Calculated properties

DFT (LDA) predicts that ZrAgSn (I4mm, #107) (with the lattice vectors of ZrAgAl) has a calculated bandgap energy of 0.0 eV.
r²SCAN+rVV10 with HSE06 band edges predicts that Al vacancy in Sr2YAlTe5 (Cmc21) (in the growth that favours it most) has a defect formation energy E^f for a mid-gap Fermi level of 1.07 eV.
DFT (r2SCAN) gives SmRh2Ge2 (I4/mmm, #139) an orbital-resolved DOS at EF for Sm 5d (eV⁻¹ per Sm atom) of 0.79, an orbital-resolved DOS at EF for Rh 4d (eV⁻¹ per Rh atom) of 0.53, an orbital-resolved DOS at EF for Ge 4s (eV⁻¹ per Ge atom) of 0.026 and an orbital-resolved DOS at EF for Ge 4p (eV⁻¹ per Ge atom) of 0.27.
HSE06+SOC predicts that electrons as charge carriers in Bi4GeTe6S (P-3m1, #164) has a Seebeck coefficient S at T = 900 K and doping concentration 1e+19 cm⁻³ of -80 μV K⁻¹ and a Seebeck coefficient S at T = 900 K and doping concentration 1e+20 cm⁻³ of -120 μV K⁻¹.